{"compound": "Pd₈P", "space_group": "Pnma, orthorhombic", "system": "(001) face", "method": "r2SCAN meta-GGA", "work function [eV]": 4.72}